Q: What does DFT-r2SCAN give for HfZr3Al8 in P3m1?
A: The elastic constant (C11) is 264 GPa, the elastic constant (C12) is 50.9 GPa, the elastic constant (C13) is 59.6 GPa, the elastic constant (C33) is 243 GPa, the elastic constant (C44) is 96.9 GPa and the elastic constant (C14) is -1.2 GPa.

Task: estimate the DFT-r2SCAN result for Zr8O2N3 in C2/m.
Answer: elastic constant (C44) 126 GPa, elastic constant (C55) 106 GPa, elastic constant (C66) 108 GPa, elastic constant (C15) 13.8 GPa, elastic constant (C25) 12.1 GPa and elastic constant (C35) -11.2 GPa

Q: What does DFT-r2SCAN give for La3AgAl in C2/m?
A: The elastic constant (C46) is 3.1 GPa.

Q: What does DFT-r2SCAN give for SrTiO3 in R-3?
A: The elastic constant (C11) is 241 GPa, the elastic constant (C12) is 118 GPa, the elastic constant (C13) is 70.5 GPa, the elastic constant (C33) is 187 GPa, the elastic constant (C44) is 49.5 GPa and the elastic constant (C14) is 5.0 GPa.

Task: estimate the DFT-r2SCAN result for Ni3B in I-4.
Answer: elastic constant (C16) 20.3 GPa

Task: estimate the DFT-r2SCAN result for BaPtIn2Ge in I4mm.
Answer: elastic constant (C11) 102 GPa, elastic constant (C12) 34.6 GPa, elastic constant (C13) 53.9 GPa, elastic constant (C33) 115 GPa, elastic constant (C44) 30.8 GPa and elastic constant (C66) 31.2 GPa

Q: What does r2SCAN+U give for Mg3Mn3O4(BO3)2 in P1?
A: The elastic constant (C11) is 308 GPa, the elastic constant (C12) is 66.3 GPa, the elastic constant (C13) is 115 GPa, the elastic constant (C22) is 261 GPa, the elastic constant (C23) is 98.1 GPa and the elastic constant (C33) is 330 GPa.

Q: What does DFT-r2SCAN give for Na5NbO5 in C2/c?
A: The elastic constant (C44) is 36.4 GPa, the elastic constant (C55) is 42.1 GPa, the elastic constant (C66) is 32.7 GPa, the elastic constant (C15) is 0.6 GPa, the elastic constant (C25) is -11.0 GPa and the elastic constant (C35) is -1.6 GPa.

Q: What does DFT-r2SCAN give for FeAl2B2 in P4/mbm?
A: The elastic constant (C11) is 457 GPa, the elastic constant (C12) is 96.5 GPa, the elastic constant (C13) is 77.6 GPa, the elastic constant (C33) is 362 GPa, the elastic constant (C44) is 93.1 GPa and the elastic constant (C66) is 182 GPa.

Task: estimate the DFT-r2SCAN result for SrYRh6B4 in Pmmm.
Answer: elastic constant (C22) 357 GPa, elastic constant (C23) 130 GPa and elastic constant (C33) 356 GPa

Task: estimate the DFT-r2SCAN result for LaYGaGe in Amm2.
Answer: elastic constant (C11) 123 GPa, elastic constant (C12) 41.8 GPa, elastic constant (C13) 29.5 GPa, elastic constant (C22) 122 GPa, elastic constant (C23) 43.8 GPa and elastic constant (C33) 134 GPa

Task: estimate the DFT-r2SCAN result for Sc2Ta3C4 in C2/m.
Answer: elastic constant (C44) 135 GPa, elastic constant (C55) 131 GPa, elastic constant (C66) 175 GPa, elastic constant (C15) -4.7 GPa, elastic constant (C25) -6.2 GPa and elastic constant (C35) 8.1 GPa

Q: What does DFT-r2SCAN give for VPt6Sn in P4/mmm?
A: The elastic constant (C11) is 322 GPa, the elastic constant (C12) is 194 GPa, the elastic constant (C13) is 191 GPa, the elastic constant (C33) is 310 GPa, the elastic constant (C44) is 83.3 GPa and the elastic constant (C66) is 99.6 GPa.

Task: estimate the DFT-r2SCAN result for SmPdHg in P-62m.
Answer: elastic constant (C11) 133 GPa, elastic constant (C12) 81.9 GPa, elastic constant (C13) 77.4 GPa, elastic constant (C33) 107 GPa and elastic constant (C44) 33.2 GPa

Task: estimate the DFT-r2SCAN result for Ta4Ir5Sb5 in I-4.
Answer: elastic constant (C11) 254 GPa, elastic constant (C12) 128 GPa, elastic constant (C13) 135 GPa, elastic constant (C33) 256 GPa, elastic constant (C44) 80.8 GPa and elastic constant (C66) 68.2 GPa

Q: What does DFT-r2SCAN give for CuAuSe3 in Pnma?
A: The elastic constant (C44) is 6.5 GPa, the elastic constant (C55) is 14.3 GPa and the elastic constant (C66) is 27.2 GPa.

Q: What does DFT-r2SCAN give for NaCN phase III?
A: The elastic constant (C11) is 44.9 GPa, the elastic constant (C12) is 8.0 GPa, the elastic constant (C13) is 22.9 GPa, the elastic constant (C22) is 43.0 GPa, the elastic constant (C23) is 9.9 GPa and the elastic constant (C33) is 75.3 GPa.

Q: What does r2SCAN+U give for Nd2NiMnO6 in P21/c?
A: The elastic constant (C44) is 99.7 GPa, the elastic constant (C55) is 90.5 GPa, the elastic constant (C66) is 94.9 GPa, the elastic constant (C15) is 1.6 GPa, the elastic constant (C25) is -7.3 GPa and the elastic constant (C35) is 6.8 GPa.

Task: estimate the DFT-r2SCAN result for BaNi2In2 in C2/m.
Answer: elastic constant (C46) 1.8 GPa

Q: What does DFT-r2SCAN give for ilmenite-type NaNbO3 in R-3?
A: The elastic constant (C15) is 8.6 GPa.

Q: What does DFT-r2SCAN give for Mn4GaGe3 in R3?
A: The elastic constant (C15) is -0.9 GPa.

Task: estimate the r2SCAN+rVV10 result for Au2SCl2 in P-1.
Answer: elastic constant (C11) 72.9 GPa, elastic constant (C12) 26.0 GPa, elastic constant (C13) 25.1 GPa, elastic constant (C22) 54.1 GPa, elastic constant (C23) 18.3 GPa and elastic constant (C33) 35.7 GPa

Task: estimate the DFT-r2SCAN result for CuBSeS in Cc.
Answer: elastic constant (C46) -1.6 GPa

Task: estimate the DFT-r2SCAN result for Ca2GaGeN in P21/m.
Answer: elastic constant (C46) 7.8 GPa